Simulation summary

compound	symmetry	functional	result
rhombohedral Ba₂LaSbO₆	R3̄, no. 148	PBE	cell volume V (hexagonal axes) 495.4 Å³; number of formula units Z 3
triclinic Al₃GaS₆	P1, no. 1	r²SCAN	cell volume V 219.2 Å³; number of formula units Z 1; volume per atom 21.92 Å³
tetragonal FeCo₅Al₂	I4/mmm, no. 139	PBEsol	cell volume V 176.9 Å³; number of atoms in the cell 16; volume per atom 11.06 Å³
zinc-blende MgSe	-	PET-OMAD-S (machine-learned potential)	cell volume V (8 atoms) 209.2 Å³; volume per atom 26.16 Å³
monoclinic ordered Sn₀.₅Si₀.₅O₂	P2₁, no. 4	SevenNet-0 (machine-learned potential)	cell volume V (12 atoms) 199.2 Å³
rhombohedral NiPd₃Sb₁₂	R3̄, no. 148	r2SCAN+rVV10	cell volume V (hexagonal axes) 1239 Å³; number of atoms in the cell 48; volume per atom 25.81 Å³
tetragonal NbV₂Sn	P4/mmm, no. 123	r²SCAN	cell volume V 67.84 Å³; number of atoms in the cell 4
Ag2ZnSiTe4	I-4	r²SCAN	cell volume V (16 atoms) 478.1 Å³